Calculated properties

Ag2 S4 Si1 Sr1 [I222] by DFT (r2SCAN) => atomic volume 22.0 Å³/atom
Na4RhH5 [I4/m] by r²SCAN+rVV10 => atomic volume 12.0 Å³/atom
Ba2OI2 [Ibam], at 300 K by r²SCAN+rVV10 => force from third-order IFCs as % of that from second-order IFCs at classical thermal displacements 21, four-phonon scattering as a percentage of all scattering of heat-carrying phonons 12, off-diagonal contribution to lattice thermal conductivity in percent 12
Al2 Fe1 O4 [I4_1/amd] by r²SCAN+U => volumetric mass density 4.26 g cm⁻³, energy above the lowest-energy combination of other phases -7 meV atom⁻¹; vs measured: Al2 Fe1 O4 (spinel (hercynite), Fd-3m): density = 4.2 g/cm³
Ga1 In1 Mg3 O6 [R3m] by DFT (r2SCAN) => u_rms of O along c at 298 K 0.077 Å, u_rms,⊥c(O, 298 K) 0.076 Å
Ag1 Ba1 F1 S1 [P4/nmm] by DFT (r2SCAN) => phonon cutoff frequency 353 1/cm, ωLO,max at Γ 353 1/cm, average phonon frequency 147 1/cm, Debye temperature θD from the average phonon frequency 282 K, widest phononic band gap 0 1/cm, zero-point energy (ZPE) 27.3 meV atom⁻¹
As1 Te5 Ti4 [C2/m] by DFT (r2SCAN) => dNN(Ti–As) 2.49 Å, dNN(Ti–Te) 2.75 Å
Ag1 Sc1 Sr1 Te3 [P2_1/m] by r²SCAN+rVV10 => atomic volume 29.3 Å³/atom
Mg2PdO4 [Cmmm], (201) surface, ending in O over Mg2PdO2, from the bulk band edges by hybrid DFT (HSE06) => surface EA 3.67 eV
B6 Ba2 Ca1 O12 [R-3] by DFT (r2SCAN) => energy above the hull (EAH) 0.0 meV atom⁻¹, cohesive energy 6.60 eV/atom, volumetric mass density 3.63 g cm⁻³
Bi1 Ca2 O6 Sb1 [R-3] by DFT (r2SCAN) => energy above the hull (EAH) 56 meV atom⁻¹, cohesive energy 4.82 eV/atom, volumetric mass density 5.98 g cm⁻³, SOC-corrected formation energy -2.164 eV/atom
β-PbO [Pbcm] by hybrid DFT (HSE06) => calculated bandgap 2.96 eV; vs measured: band gap = 2.8 eV (massicot)
orthorhombic CuSbS2(001) on cubic InP(100) by r²SCAN+rVV10 => separation work 0.701 J/m^2, closest atomic contact across the interface 2.21 Å, interface dipole 0.205 eV
Cl3 Li7 O2 [I4/mmm] by DFT (r2SCAN) => calculated bandgap 5.79 eV
In0.71W0.16Mg0.13O1.675 glass by r²SCAN+rVV10 (remark: a learned potential made the glass; this method failed its lab check; its conductivities tend to be low) => Allen-Feldman thermal conductivity at room temperature 0.720 W/(m K), thermal diffusivity (300 K) 0.294 mm²/s
Heusler Pd2TiSn [Fm-3m] by r²SCANh => magnetic moment 0.00 μB/atom
Ag1 Al5 Te8 [P-42m] by HSE06 with spin-orbit coupling where it matters, at 300 K => HSE06 density-of-states hole mass mdh 2.23 m_0
Cr1 Tc5 Ti4 [P4/mmm] by DFT (r2SCAN) => unscreened Drude plasma energy 5.68 eV, smallest eigenvalue of the unscreened plasma frequency tensor 4.45 eV, ħω of the lowest plasmon 11.11 eV, total solar absorptance of an opaque surface 36 %, visible transmittance T_vis at a film thickness of 10 nm 17 %, hyperbolic bandwidth 0.00 eV
Co5 Mg1 Mn1 O12 [P1] by r²SCAN+U+rVV10 => depth of the opposite-spin VBM below the overall VBM 0.11 eV, E_CBM(opposite spin) − E_CBM 0.02 eV
O21 S6 Y2 [P-1] by r²SCAN shifted to the HSE06 gap => static index of refraction (electronic only) 1.63, electronic part of the relative permittivity (εel) 2.67, n at 589 nm 1.65, Δn(λ → ∞) 0.016, optical anisotropy Δn (589 nm) 0.017, Abbe coefficient 73
F6 K2 Sn1 [P-3m1] by r²SCAN shifted to the HSE06 gap => threshold energy for direct absorption of 1 per micrometer 8.09 eV, calculated absorption onset relative to the band gap 0.23 eV, threshold energy for direct absorption of 10 per micrometer 8.48 eV, 589 nm absorption coefficient due to k-conserving transitions 0.00 per μm, ideal solar conversion efficiency of a 0.5 micron thick PV cell without phonon-assisted absorption 0.0 %
cubic MgAl2O4(100) on cubic NaCl(100) by r²SCAN+rVV10 => closest atomic contact across the interface 2.15 Å
Au1 Cr2 Se4 [Fd-3m] by DFT (r2SCAN) => root-mean-square displacement of Au along one axis at 0 K 0.039 Å, root-mean-square displacement of Cr along one axis at 0 K 0.044 Å, root-mean-square displacement of Se along one axis at 0 K 0.041 Å
Li3 Np1 S6 Sn2 [C2/m] by DFT (r2SCAN) => dNN(Np–S) 2.69 Å, dNN(Li–S) 2.70 Å, dNN(Sn–S) 2.78 Å
Pb2ZrTiO6 [P4mm] by DFT (r2SCAN) => Ti quadrupolar coupling magnitude 15.7 MHz, maximum titanium nuclear quadrupole resonance (NQR) frequency 3.36 MHz
Ca4BiAsO [I4mm], electrons by r²SCAN+SOC => maximum power factor divided by relaxation time at room temperature with a Seebeck coefficient magnitude of at least 100 μV/K 2.9 ×10¹⁰ W/(m K² s), maximum power factor divided by relaxation time at 600 K with a Seebeck coefficient magnitude of at least 100 μV/K 8.4 ×10¹⁰ W/(m K² s), maximum power factor divided by relaxation time at 900 K with a Seebeck coefficient magnitude of at least 100 μV/K 21 ×10¹⁰ W/(m K² s)
Se3 Sn1 Tl4 [I4/mcm] by r²SCAN+rVV10 => C11 64.3 GPa, C12 28.4 GPa, C13 30.1 GPa, C33 52.3 GPa, C44 22.9 GPa, C66 18.2 GPa
Ga2 Pd9 Y1 [P4/mmm] by DFT (r2SCAN) => zz component of the Y electric-field-gradient tensor in its principal axis system -0.45 ×10²¹ V/m², asymmetry parameter of the electric field gradient at Y 0.00, zz component of the Ga electric-field-gradient tensor in its principal axis system -0.56 ×10²¹ V/m², asymmetry parameter of the electric field gradient at Ga 0.00, Ga quadrupolar coupling magnitude 2.31 MHz, maximum gallium nuclear quadrupole resonance (NQR) frequency 1.15 MHz
Nb3 Se2 Ta1 [P4mm], (001) plane strained biaxially by -3% by LDA (VWN) => DOS within ~0.2 eV of EF 0.787 states/eV per atom
Dy1 Pt2 Si1 [Pnma] by DFT (r2SCAN) => absorption cross section per unit volume of a small sphere in water from 400 to 700 nm 14 μm²/μm³, absorption cross section per unit volume of a small sphere in water from 700 to 1350 nm 5.1 μm²/μm³
B2 Co1 Ir5 Mg2 [P4/mbm] by DFT (r2SCAN) => atomic volume 12.8 Å³/atom
Nb6PtGa [Pm-3] by DFT (r2SCAN) => log-log slope of magnetic moment versus volume -0.38, bulk modulus 194 GPa